r2SCAN+rVV10 with HSE06 band edges predicts that an oxygen vacancy (V_O) in BaSn₂O₂(OH)₂ (No. 11) (defect at 4f (0.15, 0.5, 0.72), referenced to the host's decomposition phases) (remark: further charges may be stable) has a charge-state +2 formation energy (E_F at the VB maximum) of -0.27 eV, a charge-state +1 formation energy (E_F at the VB maximum) of 0.29 eV and a charge-state 0 formation energy (E_F at the VB maximum) of 1.43 eV.
DFT-HSE06 gives RaSrN₄ (No. 5) a size of the largest magnetic moment inside any nitrogen atomic sphere of 0.28 μ_B.
DFT-HSE06 predicts that ordered Hg₀.₅Cd₁.₅InAsS₂ (No. 31) has a ΔE_f of -0.55 eV/atom.
r2SCAN+U predicts that BaTaV₂O₈ (No. 1) has a shear modulus G of 22.7 GPa, a Young modulus of 60.6 GPa, a Poisson's ratio σ of 0.33, a crystallographic density D_x of 4.65 g/cc, an incompressibility K of 59.5 GPa and a universal anisotropic index of 2.2.